According to MACE-MPA-0 (machine-learned potential), η2-AlCu has a unit cell volume of 280.7 Å³ and a number of atoms in the cell of 20.
According to PET-OMat-S (machine-learned potential), monoclinic silicon(IV) oxide (SiO2) (Cc, no. 9) has a unit cell volume of 376.7 Å³ and a number of formula units Z of 8.
At the HSE06+D3 level, orthorhombic copper aluminium disulphide (CuAlS2) (Pmc21, no. 26) shows a unit cell volume (Z = 2) of 143.4 Å³.
At the LDA level, tetragonal Mg2CdHg2Te5 (I-4m2, no. 119) shows a cell volume (20 atoms) of 661.3 Å³.
At the PBE level, rhombohedral Cs2Hf4O9 (R-3m, no. 166) shows a unit-cell volume (hexagonal axes, Z = 3) of 716.0 Å³.
At the r²SCAN level, Co5B16 (Pmma) shows a volume of the conventional unit cell (Z = 2) of 300.3 Å³.
According to LDA, RbI2 (C2/m) has a volume of the unit cell (Z = 4) of 516.7 Å³ and a volume per atom of 43.06 Å³.
According to r²SCAN, rhombohedral CoGa3(BO3)4 (R32, no. 155) has a unit-cell volume (hexagonal axes, 120 atoms) of 1006 Å³.
According to PBE, trigonal Y4ZrGe3 (P-31m, no. 162) has a cell volume V (Z = 2) of 384.3 Å³.
According to r2SCAN+rVV10, tetragonal AgHg2InTe4 (I-42m, no. 121) has a conventional cell volume (16 atoms) of 545.4 Å³.
At the PBE+D3(BJ) level, orthorhombic LuLaTe6 (Amm2, no. 38) shows a volume of the unit cell (16 atoms) of 473.2 Å³.
According to PBE, cubic Cs2LiLuCl6 (Fm-3m, no. 225) has a unit-cell volume (Z = 4) of 1166 Å³.
At the r2SCAN+rVV10 level, tetragonal KNa2BAs2 (I4/mmm, no. 139) shows a cell volume of 328.7 Å³ and a number of formula units Z of 2.
According to PET-OMAD-S (machine-learned potential), cubic Li3AgBr4 (Pm-3m, no. 221) has a unit cell volume (8 atoms) of 169.5 Å³.
At the SG4 level, ScNiSn (P63mc) shows a cell volume V of 105.9 Å³ and a number of formula units Z of 2.
According to r²SCAN, rhombohedral Na2Pt(BO3)2 (R-3, no. 148) has a unit-cell volume (hexagonal axes, 33 atoms) of 337.3 Å³.
According to PBE, MnP-type palladium monosilicide has a unit cell volume (8 atoms) of 120.4 Å³.
According to r2SCAN+rVV10, monoclinic chromium dichloride (CrCl2) (P21/c, no. 14) has a unit cell volume of 132.8 Å³ and a number of formula units Z of 2.
At the r²SCAN level, rhombohedral ZnIn4P4Se (R3m, no. 160) shows a unit cell volume (hexagonal axes) of 757.0 Å³ and a number of formula units Z of 3.
At the PBEsol level, monoclinic SnGe3Se2S2 (Pm, no. 6) shows a cell volume (8 atoms) of 177.5 Å³.
At the r2SCAN+rVV10 level, PbCu2Sc2O5 (P21/m) shows a cell volume V of 285.4 Å³ and a number of atoms in the cell of 20.
At the HSE06 level, trigonal VWMn4 (P-3m1, no. 164) shows a unit cell volume (12 atoms) of 139.5 Å³.
According to r2SCAN+U, LaNpO4 (P4/mmm) has a conventional cell volume of 82.56 Å³ and a number of formula units Z of 1.
According to PBEsol, trigonal Hf2Zr4CB5 (P3m1, no. 156) has a unit-cell volume (12 atoms) of 166.4 Å³ and a volume per atom of 13.87 Å³.
At the PET-MAD-S 1.6 (machine-learned potential) level, monoclinic Al3B5N4As4 (Cm, no. 8) shows a volume of the unit cell (Z = 2) of 432.4 Å³.
At the r²SCAN level, orthorhombic La3Ag4Sn4 (Immm, no. 71) shows a cell volume V of 558.4 Å³, a number of atoms in the cell of 22 and a volume per atom of 25.38 Å³.
At the r²SCAN level, rock-salt lithium bromide shows a unit-cell volume (8 atoms) of 164.6 Å³.
At the r²SCAN level, orthorhombic RbLi6(BO3)2F (Pnma, no. 62) shows a cell volume V of 683.5 Å³ and a number of formula units Z of 4.
According to AM05, orthorhombic dinickel silicide (Ni2Si) (Pmmn, no. 59) has a volume of the conventional unit cell of 64.01 Å³ and a number of atoms in the cell of 6.
At the PBEsol level, orthorhombic AgInTeS (I212121, no. 24) shows a cell volume of 448.6 Å³ and a number of atoms in the cell of 16.
At the r²SCAN level, hexagonal SnVSe2 (P-6m2, no. 187) shows a conventional cell volume (Z = 1) of 90.28 Å³ and a volume per atom of 22.57 Å³.
At the MACE-MPA-0 (machine-learned potential) level, monoclinic Fe3Pt6Mn2Ni (C2/m, no. 12) (remark: not the ground state) shows a volume of the unit cell of 341.9 Å³ and a number of formula units Z of 2.